compound & space group & case & theory & remark & result \\
\hline
NiCu$_{2}$Au & Pmmm & - & DFT-r2SCAN & - & states at Fermi level with spin-orbit coupling 0.39 per eV per atom \\
Fe$_{2}$CoMn$_{3}$ & P2/m & -1.5% (010) biaxial strain & DFT-r2SCAN & doubtful & net magnetic moment 0.00 μB/atom \\
Li$_{3}$TaO$_{4}$ (001) covered by Cu$_{2}$HgSiTe$_{4}$ (001) & - & - & r2SCAN+rVV10 & - & work of separation 0.603 J/m²; shortest distance across 1.95 Å; interface dipole 0.165 eV \\
C$_{17}$H$_{13}$Cl$_{2}$NO$_{4}$ & P-1 & - & r2SCAN+rVV10 & - & formation energy -0.22 eV/atom \\
Co$_{13}$Pt$_{3}$ & P-6m2 & - & DFT-r2SCAN & - & rms displacement along one axis at 0 K (Co) 0.042 Å; rms displacement along one axis at 0 K (Pt) 0.029 Å \\
KSrPuBr$_{6}$ & P-31c & - & r2SCAN+U & - & volume 39.6 Å³/atom \\
Mn$_2$Si$_2$Y & No. 139 & - & r2SCAN with spin–orbit coupling & - & magnetic anisotropy constant 1.41 MJ/m³; magnetic anisotropy energy 0.35 meV per magnetic atom \\
rock salt hafnium carbide & - & +1.5% [110] uniaxial strain, lateral dimensions fixed & DFT-HSE06 & - & density of states within about 0.2 eV of the Fermi level 0.098 states/eV per atom; energy relative to the unstrained cell 4.205 meV/atom; uniaxial stress, positive in tension 7.216 GPa \\
Ag2AuZn4 & Cmmm & - & DFT-r2SCAN & - & shear modulus 34.9 GPa; Young's modulus 94.0 GPa; Poisson ratio 0.35; density 9.63 g/cm³; hydrostatic bulk modulus 102 GPa; universal anisotropy index 1.2 \\
Ca$_{3}$NiMnO$_{6}$ & R-3c & (11-20)-plane biaxial strain: -3.6%, cell clamped out of plane & DFT-r2SCAN & not the ground state & onset of strong absorption (10 per μm) 3.225 eV; reflectance at 589 nm 17.87 %; refractive index at 589 nm 2.464; extinction coefficient at 589 nm 0.013; refractive index at 193 nm 1.907; extinction coefficient at 193 nm 0.754 \\
Ba$_{2}$AgGa$_{7}$ & P-4m2 & - & DFT-r2SCAN & - & mean Bader charge (Ba) 1.22 e; mean Bader charge (Ag) -0.48 e; mean Bader charge (Ga) -0.28 e \\
amorphous silicon tantalum magnesium oxynitride (Ta/(Si+Ta+Mg) = 0.13, Mg/(Si+Ta+Mg) = 0.05, N/(N+O) = 0.39) & - & - & DFT-r2SCAN & a learned potential made the glass & calculated gap with tail states 2.715 eV \\
LaCo$_{2}$As$_{2}$ & I4/mmm & (101) slab, t$_{film}$ = 7.5 Å & optB86b-vdW & - & density of states within about 0.2 eV of the Fermi level 0.743 states/eV per atom; largest spin moment on one atom 0.000 μB \\
La$_{2}$MnNiSi$_{4}$ & Amm2 & - & DFT-r2SCAN & - & states at the Fermi level 0.42 per eV per atom \\
cobalt dioxide (CoO$_{2}$) & Pnnm & - & r2SCAN+U & - & bulk modulus 247 GPa \\
CrPSe4 & C2/m & at 600 K & r2SCAN+rVV10 & - & frequency below which heat is carried in 100 nm grains (50%) 40 cm-1; frequency below which heat is carried in 100 nm grains (90%) 112 cm-1 \\
molybdenum dinitride (MoN$_{2}$) & P6$_{3}$/mmc & - & DFT-HSE06 & - & calculated band gap 1.58 eV \\
Rb$_{3}$PbHg$_{2}$F$_{9}$ & P-3m1 & - & DFT-HSE06 & - & calculated band gap 2.58 eV \\
TiCoNiCu & F-43m & - & r2SCAN with spin–orbit coupling & - & orbital moments (spins along c, Co) 0.043 μB; orbital moments (spins along c, Ni) 0.025 μB; orbital moments (spins along a, Co) 0.042 μB \\
F-43m GaAs(110) on Pnnm FeAs2(010) & - & - & r2SCAN+rVV10 with HSE06 band edges & - & valence offset (film less substrate) 0.23 eV; conduction offset (film less substrate) 0.22 eV \\
V$_{4}$CrNi & P4/mmm & - & DFT-r2SCAN & - & electrons per atom (filled shells, V 3d) 3.9; band centre from the Fermi level (filled shells, V 3d) -1.82 eV; electrons per atom (filled shells, Cr 3d) 5.3; band centre from the Fermi level (filled shells, Cr 3d) -1.66 eV; electrons per atom (filled shells, Ni 3d) 8.8; band centre from the Fermi level (filled shells, Ni 3d) -2.64 eV \\
Tl$_{3}$BiCl$_{6}$ & P4$_{2}$/m & holes & HSE06 with spin–orbit coupling & - & Seebeck coefficient at 600 K (doping 1e+18 per cm³) 637 μV/K; Seebeck coefficient at 600 K (doping 1e+19 per cm³) 439 μV/K; Seebeck coefficient at 600 K (doping 1e+20 per cm³) 248 μV/K; Seebeck coefficient at 600 K (doping 1e+21 per cm³) 89 μV/K \\
AgAlGeS$_{4}$ & I-4 & - & DFT-r2SCAN & - & energy above hull 8 meV/atom; cohesive energy 3.85 eV/atom; density 3.50 g/cm³ \\
LiBa$_{2}$AlSi$_{2}$ & Ibam & - & DFT-r2SCAN & - & states at the Fermi level 0.078 per eV per atom \\
Ca$_{4}$P$_{2}$O (001) covered by Sr$_{4}$P$_{2}$O (001) & - & - & r2SCAN+rVV10 & - & work of separation 0.854 J/m²; shortest distance across 2.92 Å; interface dipole -0.0794 eV \\
FeZn3 & Pm-3m & - & DFT-r2SCAN & - & interband ε2 (0.5 eV) 15; interband ε2 (0.75 eV) 5.9; interband ε2 (1 eV) 7.7; interband ε2 (1.25 eV) 8.1; interband ε2 (1.5 eV) 9.0; interband ε2 (2 eV) 16 \\
V$_{2}$PtGa & P4/mmm & - & DFT-r2SCAN & metallic, and in good metals electrons carry most of the heat & electronic thermal conductivity by Wiedemann Franz at 300 K 26 W/(m K); bulk over shear modulus 3.66; longitudinal sound speed 4.61 km/s; transverse sound speed 2.06 km/s; mean sound speed 2.33 km/s; Debye temperature 285 K; minimum lattice thermal conductivity 0.82 W/(m K) \\
potassium trisulfide (K$_{2}$S$_{3}$) & Cmc2$_{1}$ & interstitial potassium diffusion, ion charge: 1, path: the easiest that leads in all three directions & r2SCAN+rVV10 on a learned potential's paths & - & migration barrier in all three directions 0.77 eV \\
InGa$_{7}$P$_{5}$As$_{3}$ & Pm & V$_{\mathrm{Ga}}^{×}$ center (site 6 of 7), pure-element reservoirs, 32-atom supercell & SevenNet-0+D3(BJ) (machine-learned potential) & - & formation energy 2.96 eV \\
Tb$_{2}$B$_{2}$C$_{3}$ & Cmmm & - & DFT-PBEsol & - & formation energy -0.41 eV/atom \\
La$_{3}$NiZn$_{3}$ & Imm2 & - & DFT-r2SCAN & - & width of hyperbolic range 0.00 eV; mean interband ε2 from 800 to 2500 nm 48 \\
hexagonal lithium zinc antimonide & P6$_{3}$mc & - & DFT-HSE06 & - & calculated band gap 1.02 eV \\